When TiMoGa2Ge2 (F222) is calculated with DFT-r2SCAN, the formation energy per atom is -0.28 eV per atom.